DFT results

rhombohedral In₃Zr₈N₉ (space group R-3m); r2SCAN; magnetic moment per atom 0.00 μ_B/atom
tetragonal Y₅SiBi₄ (space group I4/m); r2SCAN+rVV10; ratio of absorption cross-section to particle volume for a small sphere suspended in water at wavelengths of 400 to 700 nm 13 μm²/μm³; ratio of absorption cross-section to particle volume for a small sphere suspended in water at wavelengths of 700 to 1350 nm 9.1 μm²/μm³
YPtAs (space group P63/mmc); r2SCAN; number of 4d electrons per yttrium atom in filled states 2.0; occupied Y 4d band centre relative to E_F -3.19 eV; number of 5d electrons per platinum atom in filled states 8.9; occupied Pt 5d band centre relative to E_F -3.74 eV; number of 4s electrons per arsenic atom in filled states 1.5; occupied As 4s band centre relative to E_F -12.02 eV
rhombohedral Ba₂CoB₆O₁₂ (space group R-3); HSE06; high-frequency dielectric constant ε_∞ 2.87; refraction index 1.69; birefringence Δn 0.113; normal-incidence reflectivity from ε_∞ 0.066; electronic polarizability α_e 22.1 Å³ per formula unit
Ir3Ge7 (space group Im-3m), (211) surface, ending in half a plane of Ge over 2 Ge; r2SCAN; specific surface energy 0.94 J/m²
trigonal In₄Al₂As₃Sb₃ (space group P3m1), fixed In₄Ga₂As₃Sb₃ cell; PBEsol; min. optical phonon freq. at Γ (imag. as negative) 24.50 1/cm
BiScO₃/KNbO₃, (001) orientation, at the in-plane lattice constant of BiScO₃; a dielectric-dependent hybrid+SOC (remark: this method failed a lab check: barrier for electrons); CBO (KNbO₃ relative to BiScO₃) -1.128 eV
tetragonal Er₂MgGe₂ (space group P4/mbm), p-type conduction; HSE06; Seebeck coefficient α for a doping density of 1e+18/cm³ at 900 K 3 uV/K; Seebeck coefficient α for a doping density of 1e+19/cm³ at 900 K 3 uV/K; Seebeck coefficient α for a doping density of 1e+20/cm³ at 900 K 3 uV/K; Seebeck coefficient α for a doping density of 1e+21/cm³ at 900 K 3 uV/K
rhombohedral Ti₄SnS₈ (space group R-3m); r2SCAN; minimum titanium–sulfur bond distance d_min 2.43 angstrom; minimum tin–sulfur bond distance d_min 2.78 angstrom
cubic Cs₂CdSnBr₆ (space group Fm-3m); r2SCAN+rVV10; hull distance 11 meV per atom; cohesion energy 2.94 eV/atom; calculated density 4.53 g/cm3; SOC-corrected formation energy -1.410 eV/atom
D03 Ta₃W (space group Fm-3m); r2SCAN; energy below which phonons contribute half of the electrical resistivity at 77 K 15 meV
orthorhombic V₃Fe₅Zn₂ (space group Pmma); r2SCAN; magnetic moment per atom 0.00 μ_B/atom